Computed values

## Y₆CoPd₂ intermetallic (P2₁/c)
DFT-r2SCAN results
energy above hull: 48 meV/atom
cohesive energy: 4.58 eV/atom
states at Fermi level: 0.88 per eV per atom
unenhanced Sommerfeld coefficient: 18.72 mJ/(mol K²)
density: 5.67 g/cm³

## hafnium phosphide Hf₂₇P₁₆ (Immm)
DFT-r2SCAN results
energy above hull: 19 meV/atom
cohesive energy: 6.43 eV/atom
states at Fermi level: 0.41 per eV per atom
unenhanced Sommerfeld coefficient: 41.3 mJ/(mol K²)
density: 11.68 g/cm³
formation energy with spin-orbit coupling: -1.176 eV/atom

## Sr5Au2Bi5 (C2/m)
r2SCAN+rVV10 results
energy above hull: 32 meV/atom
cohesive energy: 3.40 eV/atom
states at Fermi level: 0.36 per eV per atom
unenhanced Sommerfeld coefficient: 10.2 mJ/(mol K²)
density: 7.96 g/cm³
formation energy with spin-orbit coupling: -0.883 eV/atom

## Hf2MoCu (P4/mmm)
DFT-r2SCAN results
energy above hull: 42 meV/atom
cohesive energy: 5.68 eV/atom
states at Fermi level: 0.84 per eV per atom
unenhanced Sommerfeld coefficient: 7.88 mJ/(mol K²)
density: 12.23 g/cm³
formation energy with spin-orbit coupling: -0.126 eV/atom

## Zr5Ga2Si2 (Cmce)
DFT-r2SCAN results
energy above hull: 77 meV/atom
cohesive energy: 5.59 eV/atom
states at Fermi level: 0.62 per eV per atom
unenhanced Sommerfeld coefficient: 13.05 mJ/(mol K²)
density: 6.22 g/cm³

## Ba₂IrAl₂ intermetallic (R3̄m)
DFT-r2SCAN results
energy above hull: 26 meV/atom
cohesive energy: 4.20 eV/atom
states at Fermi level: 0.57 per eV per atom
unenhanced Sommerfeld coefficient: 6.75 mJ/(mol K²)
density: 5.41 g/cm³
formation energy with spin-orbit coupling: -0.518 eV/atom

## Sc4AgZn3 (R-3m)
DFT-r2SCAN results
energy above hull: 5 meV/atom
cohesive energy: 3.29 eV/atom
states at Fermi level: 0.71 per eV per atom
unenhanced Sommerfeld coefficient: 13.44 mJ/(mol K²)
density: 5.33 g/cm³

## La₄SeBr₅ (C2/m)
r2SCAN+rVV10 results
energy above hull: 27 meV/atom
cohesive energy: 4.70 eV/atom
states at Fermi level: 0.26 per eV per atom
unenhanced Sommerfeld coefficient: 6.0 mJ/(mol K²)
density: 5.30 g/cm³

## MgCu2In2 (P-3m1)
DFT-r2SCAN results
energy above hull: 0.0 meV/atom
cohesive energy: 2.98 eV/atom
states at Fermi level: 0.17 per eV per atom
unenhanced Sommerfeld coefficient: 2.05 mJ/(mol K²)
density: 6.94 g/cm³

## ScNiRuAl (Pmmm)
DFT-r2SCAN results
energy above hull: 8 meV/atom
cohesive energy: 5.32 eV/atom
states at Fermi level: 0.20 per eV per atom
unenhanced Sommerfeld coefficient: 1.92 mJ/(mol K²)
density: 6.80 g/cm³

## K4NaNp3O8 (R-3m)
r2SCAN+U results
energy above hull: 41 meV/atom
states at Fermi level: 0.13 per eV per atom
unenhanced Sommerfeld coefficient: 5.0 mJ/(mol K²)
density: 6.28 g/cm³

## zirconium ruthenium nitride Zr₄RuN₂ (Cmcm)
DFT-r2SCAN results
energy above hull: 54 meV/atom
cohesive energy: 6.82 eV/atom
states at Fermi level: 0.48 per eV per atom
unenhanced Sommerfeld coefficient: 7.84 mJ/(mol K²)
density: 7.54 g/cm³

## Sc₄Au₃Al intermetallic (R3̄m)
DFT-r2SCAN results
energy above hull: 25 meV/atom
cohesive energy: 4.51 eV/atom
states at Fermi level: 0.56 per eV per atom
unenhanced Sommerfeld coefficient: 10.56 mJ/(mol K²)
density: 8.51 g/cm³
formation energy with spin-orbit coupling: -0.795 eV/atom

## LaMgZn (P-6m2)
DFT-r2SCAN results
energy above hull: 87 meV/atom
cohesive energy: 2.57 eV/atom
states at Fermi level: 0.78 per eV per atom
unenhanced Sommerfeld coefficient: 5.55 mJ/(mol K²)
density: 5.01 g/cm³

## HfAgAuIn intermetallic (F4̄3m)
DFT-r2SCAN results
energy above hull: 130 meV/atom
cohesive energy: 4.02 eV/atom
states at Fermi level: 0.31 per eV per atom
unenhanced Sommerfeld coefficient: 2.96 mJ/(mol K²)
density: 13.06 g/cm³
formation energy with spin-orbit coupling: -0.270 eV/atom

## La₂Cu₄InGa₃ intermetallic (P4̄m2)
DFT-r2SCAN results
energy above hull: 21 meV/atom
cohesive energy: 3.89 eV/atom
states at Fermi level: 0.56 per eV per atom
unenhanced Sommerfeld coefficient: 13.2 mJ/(mol K²)
density: 7.44 g/cm³

## ZrHfAsP (P6₃mc)
DFT-r2SCAN results
energy above hull: 0.0 meV/atom
cohesive energy: 6.01 eV/atom
states at Fermi level: 0.25 per eV per atom
unenhanced Sommerfeld coefficient: 2.36 mJ/(mol K²)
density: 8.17 g/cm³
formation energy with spin-orbit coupling: -1.429 eV/atom

## rubidium manganese thorium selenide RbMnThSe₃ (Cmcm)
r2SCAN+rVV10 results
energy above hull: 62 meV/atom
cohesive energy: 4.66 eV/atom
states at Fermi level: 0.25 per eV per atom
unenhanced Sommerfeld coefficient: 3.48 mJ/(mol K²)
density: 5.76 g/cm³
formation energy with spin-orbit coupling: -1.530 eV/atom

## ScZrNiCu (Amm2)
DFT-r2SCAN results
energy above hull: 39 meV/atom
cohesive energy: 4.89 eV/atom
states at Fermi level: 0.73 per eV per atom
unenhanced Sommerfeld coefficient: 6.84 mJ/(mol K²)
density: 6.34 g/cm³

## scandium rhodium iridium silicide ScRhIrSi₂ (I4̄m2)
DFT-r2SCAN results
energy above hull: 0.0 meV/atom
cohesive energy: 6.26 eV/atom
states at Fermi level: 0.40 per eV per atom
unenhanced Sommerfeld coefficient: 4.70 mJ/(mol K²)
density: 8.49 g/cm³
formation energy with spin-orbit coupling: -1.069 eV/atom

## YAu₂Zn intermetallic (Fm3̄m)
DFT-r2SCAN results
energy above hull: 73 meV/atom
cohesive energy: 3.76 eV/atom
states at Fermi level: 0.47 per eV per atom
unenhanced Sommerfeld coefficient: 4.40 mJ/(mol K²)
density: 11.68 g/cm³
formation energy with spin-orbit coupling: -0.666 eV/atom

## TaVRhIr intermetallic (I4̄m2)
DFT-r2SCAN results
energy above hull: 44 meV/atom
cohesive energy: 6.88 eV/atom
states at Fermi level: 0.58 per eV per atom
unenhanced Sommerfeld coefficient: 5.52 mJ/(mol K²)
density: 14.74 g/cm³
formation energy with spin-orbit coupling: -0.585 eV/atom

## La5RuSe4 (I4/m)
r2SCAN+rVV10 results
energy above hull: 19 meV/atom
cohesive energy: 5.71 eV/atom
states at Fermi level: 0.93 per eV per atom
unenhanced Sommerfeld coefficient: 22.0 mJ/(mol K²)
density: 6.51 g/cm³

## Sc₁₂Mg₃Hf intermetallic (P4/mmm)
DFT-r2SCAN results
energy above hull: 63 meV/atom
cohesive energy: 3.69 eV/atom
states at Fermi level: 0.94 per eV per atom
unenhanced Sommerfeld coefficient: 35.5 mJ/(mol K²)
density: 3.37 g/cm³
formation energy with spin-orbit coupling: 0.046 eV/atom

## Pt₄La₂GeSb₃ (P4̄m2)
DFT-r2SCAN results
energy above hull: 30 meV/atom
cohesive energy: 5.20 eV/atom
states at Fermi level: 0.42 per eV per atom
unenhanced Sommerfeld coefficient: 10.0 mJ/(mol K²)
density: 11.25 g/cm³
formation energy with spin-orbit coupling: -0.966 eV/atom

## Y₃Pd₄In₇ intermetallic (C2/m)
DFT-r2SCAN results
energy above hull: 48 meV/atom
cohesive energy: 3.95 eV/atom
states at Fermi level: 0.43 per eV per atom
unenhanced Sommerfeld coefficient: 14.0 mJ/(mol K²)
density: 8.13 g/cm³

## hafnium manganese silicide HfMnSi (P6̄2m)
DFT-r2SCAN results
energy above hull: 5 meV/atom
cohesive energy: 5.47 eV/atom
states at Fermi level: 0.35 per eV per atom
unenhanced Sommerfeld coefficient: 2.46 mJ/(mol K²)
density: 9.21 g/cm³
formation energy with spin-orbit coupling: -0.719 eV/atom

## titanium molybdenum antimonide Ti₆MoSb₂ (P6̄2m)
DFT-r2SCAN results
energy above hull: 105 meV/atom
cohesive energy: 4.62 eV/atom
states at Fermi level: 0.82 per eV per atom
unenhanced Sommerfeld coefficient: 17.28 mJ/(mol K²)
density: 6.37 g/cm³
formation energy with spin-orbit coupling: -0.306 eV/atom

## Na3AgIn2 (Fd-3m)
DFT-r2SCAN results
energy above hull: 0.0 meV/atom
cohesive energy: 2.01 eV/atom
states at Fermi level: 0.36 per eV per atom
unenhanced Sommerfeld coefficient: 5.10 mJ/(mol K²)
density: 4.24 g/cm³

## Ca3PdCu (P21/m)
DFT-r2SCAN results
energy above hull: 23 meV/atom
cohesive energy: 3.20 eV/atom
states at Fermi level: 0.44 per eV per atom
unenhanced Sommerfeld coefficient: 5.25 mJ/(mol K²)
density: 3.71 g/cm³

## yttrium ruthenium gallium germanide Y₃RuGa₃Ge₂ (P6̄2m)
DFT-r2SCAN results
energy above hull: 0.0 meV/atom
cohesive energy: 4.70 eV/atom
states at Fermi level: 0.30 per eV per atom
unenhanced Sommerfeld coefficient: 6.39 mJ/(mol K²)
density: 6.76 g/cm³

## RhAuBi₂ intermetallic (P3̄m1)
DFT-r2SCAN results
energy above hull: 54 meV/atom
cohesive energy: 3.47 eV/atom
states at Fermi level: 0.57 per eV per atom
unenhanced Sommerfeld coefficient: 5.36 mJ/(mol K²)
density: 12.71 g/cm³
formation energy with spin-orbit coupling: -0.048 eV/atom